rhombohedral SrSnTi<sub>2</sub>O<sub>6</sub> (strontium tin titanium oxide) (R3, rhombohedral), P = 4 GPa by r2SCAN meta-GGA → cell parameter a 5.185 angstrom, lattice constant c 17.57 angstrom, crystal density 4.849 g/cm3, average nearest-neighbour interatomic distance 1.994 angstrom, mean distance d<sub>avg</sub> of the 6 nearest atoms from the Ti site 1.966 angstrom
Ni9GeSb2 (P4/mmm) by r2SCAN meta-GGA → cell parameter a 3.648 angstrom, lattice constant c 10.87 angstrom, crystal density 9.691 g/cm3, average nearest-neighbour interatomic distance 2.537 angstrom, minimum first-shell distance around Sb 2.580 angstrom, longest Sb bond length in the first coordination shell 2.613 angstrom
hexagonal PbAt<sub>2</sub> (P6<sub>3</sub>mc, hexagonal), -1.2% [11-20] uniaxial strain by r2SCAN+rVV10 → cell parameter a 4.607 angstrom, lattice constant c 14.59 angstrom, crystal density 7.829 g/cm3, average nearest-neighbour interatomic distance 3.309 angstrom, minimum first-shell distance around Pb 3.308 angstrom, longest Pb bond length in the first coordination shell 3.313 angstrom
K3Nb2AsSe11 (Cc) by HSE06 hybrid DFT → cell parameter a 15.094 angstrom, lattice parameter b 13.308 angstrom, lattice constant c 9.999 angstrom, ∠(a, c) 99.62 degrees
tetragonal Ti-Pd-Au compound Ti<sub>4</sub>Pd<sub>4</sub>Au<sub>3</sub> (I4/mmm, tetragonal) by r2SCAN meta-GGA → cell parameter a 3.333 angstrom, lattice constant c 31.63 angstrom, crystal density 11.42 g/cm3, average nearest-neighbour interatomic distance 2.693 angstrom, min. internuclear distance 2.652 angstrom
tetragonal SnSe (tin selenide) (I4/mmm, tetragonal), P = 2 GPa by r2SCAN+rVV10 → cell parameter a 4.168 angstrom, lattice constant c 12.37 angstrom, crystal density 6.111 g/cm3, average nearest-neighbour interatomic distance 2.720 angstrom [measured: SnSe (Pnma) at ambient pressure: density = 6.179 g/cm³]
tetragonal Co-Ga compound CoGa<sub>2</sub> (P4/mmm, tetragonal), (110) biaxial strain, ε = +2% by r2SCAN meta-GGA → cell parameter a 4.089 angstrom, lattice constant c 2.677 angstrom, crystal density 7.364 g/cm3, average nearest-neighbour interatomic distance 2.444 angstrom, minimum first-shell distance around Co 2.444 angstrom, longest Co bond length in the first coordination shell 2.677 angstrom
C15 GdRh<sub>2</sub> by BLYP → cell parameter a 7.699 angstrom [measured: a = 7.47 Å (MgCu2 type, Rh-rich sample)]